K₃SbTe₃ (space group R3m) | B3PW91 | conventional cell volume (hexagonal axes, 21 atoms) 881.2 Å³ | volume per atom 41.96 Å³